crystal & space group & case & theory & change in net magnetic moment per vacancy [μB] \\
\hline
BiGa$_{4}$In$_{12}$P$_{15}$ & I$\bar{4}$3m & neutral In vacancy & r²SCAN & 1.87 \\